DFT results

compound & space group & case & method & remark & result \\
\hline
CuSeO4 & P21/m & (10-1) surface, ending in half a plane of Cu over O, from the bulk band edges & HSE06 & - & CBM depth below vacuum 5.07 eV \\
orthorhombic Na2 O4 Pu1 & Pbam & - & HSE06 & - & theoretical E$_{gap}$ 2.54 eV \\
orthorhombic Ir1 Ru3 & Pmm2 & - & r2SCAN & - & reflectance at a wavelength of 450 nm 73 %; reflectance at a wavelength of 550 nm 70 %; reflectance at a wavelength of 633 nm 67 %; reflectance at a wavelength of 650 nm 66 % \\
hexagonal Na1 Ra1 Sb1 & P-62m & - & r2SCAN & - & band gap E$_{g}$ neglecting spin-orbit coupling (r2SCAN) 1.19 eV \\
tetragonal Ag1 Mg1 Zn2 & I-4m2 & - & r2SCAN & - & mean atoms-in-molecules (AIM) charge on Mg 1.58 e; mean atoms-in-molecules (AIM) charge on Ag -0.91 e; mean atoms-in-molecules (AIM) charge on Zn -0.34 e \\
monoclinic Al3 B5 N5 P3 & Cm & sheet, 1-layer & r²SCAN+D3(BJ) & - & cleavage energy E$_{cl}$ 0.43 J/m^2 \\
a-IGO (In:Ga = 94:6) & - & - & r2SCAN & a learned potential made the glass & static k value 15.035 \\
tetragonal Pd1 Rh2 Sc3 & P4/mmm & - & r2SCAN & - & product of resistivity and electron mean free path along the least favourable axis 18.1 ×10⁻¹⁶ Ω m² \\
triclinic Fe$_{3}$(SO$_{4}$)$_{2}$(OH)$_{5}$·2H$_{2}$O & P1 & - & r²SCAN+U+rVV10 & - & ratio of bulk to shear moduli (K/G) 1.32; longitudinal sound velocity v$_{L}$ 5.70 km s⁻¹; transverse wave speed c$_{T}$ 3.50 km s⁻¹; mean sound speed 3.86 km s⁻¹; characteristic Debye temperature Θ 551 K; κ$_{L}$,min 1.6 W m⁻¹ K⁻¹ \\
tetragonal Co2 Cr1 V1 & P4/mmm & - & r2SCAN & - & ΔH$_{f}$ -0.03 eV/atom \\
T′-phase lanthanum copper oxide & - & - & r2SCAN & - & conduction-band effective mass 0.79 m_e \\
Cd4Te3S & Pmm2 & F on S's site, in the growth that favours it most & r²SCAN+rVV10 with HSE06 band edges & - & midgap formation energy 0.98 eV \\